First-principles data

EAM (force field) run on Pd3Ag [Pm-3m] finished: unit cell volume = 60.68 Å³, number of atoms in the cell = 4
MACE-MPA-0 (machine-learned potential) run on orthorhombic Cs1 Ga1 O1 Se1 [Pmm2, orthorhombic] finished: unit cell volume = 104.7 Å³, number of atoms in the cell = 4
DFT-r2SCAN run on Zr2TiNi [P4mm] finished: unit cell volume = 72.29 Å³, number of formula units Z = 1, volume per atom = 18.07 Å³
WC run on monoclinic Al1 B1 In1 P3 [Cm, monoclinic] finished: unit cell volume (12 atoms) = 220.8 Å³